First-principles data

Ti5Se3S7 in Cm by r2SCAN+rVV10 → volume of the conventional unit cell 605.1 Å³, number of atoms in the cell 30
FeRuPt2 in P4/mmm by MACE-MPA-0 (machine-learned potential) → unit cell volume 57.84 Å³, number of atoms in the cell 4
BaGeSiO5 in P2_1/m by HSE06 → unit cell volume 512.0 Å³, number of formula units Z 4
ABBF (NH4Be2(BO3)F2) in R3 by r2SCAN+rVV10 → cell volume (hexagonal axes) 321.8 Å³, number of formula units Z 3
CrMn2C in P2_1/m by r2SCAN → conventional cell volume 84.08 Å³, number of atoms in the cell 8
YTh4 in Immm by r2SCAN → volume of the conventional unit cell (Z = 2) 322.7 Å³, volume per atom 32.27 Å³
Ag2Au2SnSb in P4mm by PET-MAD-S 1.6 (machine-learned potential) → unit cell volume (6 atoms) 124.0 Å³, volume per atom 20.67 Å³
TlIn4I5 in R-3m by PBEsol0 → unit-cell volume (hexagonal axes) 1220 Å³, number of formula units Z 3
KRb2AgCr2O8 in P-3m1 by MACE-MPA-0 (machine-learned potential) → unit-cell volume 255.7 Å³, number of formula units Z 1
TaMoN2 in P-6m2 by PET-OMat-S (machine-learned potential) → volume of the unit cell (4 atoms) 42.24 Å³, volume per atom 10.56 Å³
HfNiGe in Pnma by PET-OMat-S (machine-learned potential) → unit-cell volume 184.3 Å³, number of atoms in the cell 12, volume per atom 15.36 Å³
CoSi2Al6 in P-62m by BEEF-vdW → volume of the conventional unit cell 137.6 Å³, number of atoms in the cell 9
Mn3CdO4 in R-3m by PBEsol → unit cell volume (hexagonal axes, 24 atoms) 268.6 Å³
LaMgCu4 in F-43m by r2SCAN → conventional cell volume 395.0 Å³, number of atoms in the cell 24
Zr2Hf2CN3 in I4/mmm by PBEsol → unit cell volume (Z = 2) 188.8 Å³, volume per atom 11.80 Å³
Nb4Mn in I4/m by r2SCAN → unit cell volume (Z = 2) 165.4 Å³, volume per atom 16.54 Å³